DFT results

r²SCAN run on Sr2Rh5As4 in Fmmm finished: Drude plasma frequency = 3.14 eV, rms band velocity at the Fermi level = 3.85 ×10⁵ m/s, product of resistivity and mean free path = 21.8 ×10⁻¹⁶ Ω m², ħω_p,min = 1.99 eV, ωp,max = 4.50 eV, product of bulk resistivity and mean free path (ρ0λ) along the optimal axis = 11.5 ×10⁻¹⁶ Ω m²
r²SCAN run on Zr2TcPd in Fm-3m finished: Drude plasma frequency = 5.28 eV, rms band velocity at the Fermi level = 5.14 ×10⁵ m/s, product of resistivity and mean free path = 9.36 ×10⁻¹⁶ Ω m²
r²SCAN run on Pd5PbSb (palladium lead antimonide) in No. 123 finished: Drude plasma frequency = 4.23 eV, rms band velocity at the Fermi level = 5.63 ×10⁵ m/s, product of resistivity and mean free path = 16.6 ×10⁻¹⁶ Ω m², ħω_p,min = 4.05 eV, ωp,max = 4.58 eV, product of bulk resistivity and mean free path (ρ0λ) along the optimal axis = 15.8 ×10⁻¹⁶ Ω m²
r²SCAN run on MgAuIn in F-43m finished: Drude plasma frequency = 7.66 eV, rms band velocity at the Fermi level = 11.5 ×10⁵ m/s, product of resistivity and mean free path = 9.97 ×10⁻¹⁶ Ω m²
r²SCAN run on Ag7ZnAl4 in C2/m finished: Drude plasma frequency = 7.31 eV, rms band velocity at the Fermi level = 12.6 ×10⁵ m/s, product of resistivity and mean free path = 11.9 ×10⁻¹⁶ Ω m², ħω_p,min = 6.66 eV, ωp,max = 7.74 eV, product of bulk resistivity and mean free path (ρ0λ) along the optimal axis = 10.6 ×10⁻¹⁶ Ω m²
r²SCAN run on La6Ag2CN in P21/c finished: Drude plasma frequency = 2.53 eV, rms band velocity at the Fermi level = 2.77 ×10⁵ m/s, product of resistivity and mean free path = 22.7 ×10⁻¹⁶ Ω m², ħω_p,min = 2.16 eV, ωp,max = 2.91 eV, product of bulk resistivity and mean free path (ρ0λ) along the optimal axis = 18.3 ×10⁻¹⁶ Ω m²
r²SCAN run on BaPd2Sb2 (barium palladium antimonide) in No. 129 finished: Drude plasma frequency = 3.98 eV, rms band velocity at the Fermi level = 5.19 ×10⁵ m/s, product of resistivity and mean free path = 18.1 ×10⁻¹⁶ Ω m², ħω_p,min = 1.69 eV, ωp,max = 4.72 eV, product of bulk resistivity and mean free path (ρ0λ) along the optimal axis = 13.2 ×10⁻¹⁶ Ω m²
r²SCAN run on ordered In2.5Ga0.5Sn2 in No. 123 finished: Drude plasma frequency = 9.53 eV, rms band velocity at the Fermi level = 13.6 ×10⁵ m/s, product of resistivity and mean free path = 7.66 ×10⁻¹⁶ Ω m², ħω_p,min = 9.17 eV, ωp,max = 10.19 eV, product of bulk resistivity and mean free path (ρ0λ) along the optimal axis = 6.85 ×10⁻¹⁶ Ω m²
r²SCAN run on intermetallic Pd8AuGa2 in No. 12 finished: Drude plasma frequency = 4.54 eV, rms band velocity at the Fermi level = 5.12 ×10⁵ m/s, product of resistivity and mean free path = 14.0 ×10⁻¹⁶ Ω m², ħω_p,min = 4.06 eV, ωp,max = 4.92 eV, product of bulk resistivity and mean free path (ρ0λ) along the optimal axis = 12.8 ×10⁻¹⁶ Ω m²
r²SCAN run on intermetallic Ni2PdSn4 in No. 166 finished: Drude plasma frequency = 6.22 eV, rms band velocity at the Fermi level = 9.51 ×10⁵ m/s, product of resistivity and mean free path = 12.2 ×10⁻¹⁶ Ω m², ħω_p,min = 4.24 eV, ωp,max = 7.00 eV, product of bulk resistivity and mean free path (ρ0λ) along the optimal axis = 9.70 ×10⁻¹⁶ Ω m²
r²SCAN run on intermetallic La6Pd2Al in No. 71 finished: Drude plasma frequency = 2.12 eV, rms band velocity at the Fermi level = 2.44 ×10⁵ m/s, product of resistivity and mean free path = 28.7 ×10⁻¹⁶ Ω m², ħω_p,min = 1.98 eV, ωp,max = 2.22 eV, product of bulk resistivity and mean free path (ρ0λ) along the optimal axis = 26.8 ×10⁻¹⁶ Ω m²
r²SCAN run on FeNi2Ga3 in P4/mmm finished: Drude plasma frequency = 4.09 eV, rms band velocity at the Fermi level = 4.78 ×10⁵ m/s, product of resistivity and mean free path = 15.0 ×10⁻¹⁶ Ω m², ħω_p,min = 3.90 eV, ωp,max = 4.43 eV, product of bulk resistivity and mean free path (ρ0λ) along the optimal axis = 13.9 ×10⁻¹⁶ Ω m²